Simulation summary

Ru2Cu2Zn3Cd [Fmmm] was studied in DFT (r2SCAN), where its maximum first-shell bond length around zinc equals 2.846 Å.